First-principles data

crystal & symmetry & theory & result \\
\hline
L12 Rh₃Sc & - & HSE06+D3 & unit cell volume (Z = 1) 56.04 Å³; volume per atom 14.01 Å³ \\
Al₂Zn₂Zr & Cmmm, orthorhombic & DFT-r2SCAN & unit cell volume (20 atoms) 324.2 Å³; volume per atom 16.21 Å³ \\